- tremolite (Ca₂Mg₅Si₈O₂₂(OH)₂): r²SCAN+rVV10 calculated Eg (direct) 5.74 eV
- CdP2 [Pna21]: r²SCAN Ps 28.6 μC/cm2, ferroelectric switching barrier (upper bound) 174 meV/atom, upper bound on the polar well depth 174 meV/atom, upper limit of the intrinsic coercive field 64.2 MV/cm, energy difference ΔE (non-polar reference minus polar structure) 174 meV/atom
- MgZrPtAu [F-43m]: r²SCAN ε″ (interband, 3 eV) 8.2, ε″ (interband, 5 eV) 8.9
- BaP [P-62m]: r²SCAN+rVV10 electron effective mass 0.41 m0
- LiGeN [R3m]: HSE06+D3 formation energy from the elements -0.39 eV per atom
- NbPt₈ [I4/mmm]: GGA-PBEsol mean density of states in a window of roughly ±0.4 eV centred on EF 0.802 states/eV per atom
- Li₂MnFe(BO₃)₂ [Cc]: r²SCAN+U shifted to the HSE06 gap refractive index in the long-wavelength limit 1.74, optical dielectric constant 3.02, real refractive index (589 nm) 1.76, Δn(λ → ∞) 0.043, refractive-index anisotropy at 589 nm 0.044, Abbe's number 44
- D022 VPd3 [I4/mmm], (112) surface, ending in VPd3 over VPd3: r²SCAN surface relaxation Δz of the outer Pd atoms (relative to the slab center, outward positive) 0.02 Å, surface relaxation Δz of the outer V atoms (relative to the slab center, outward positive) -0.15 Å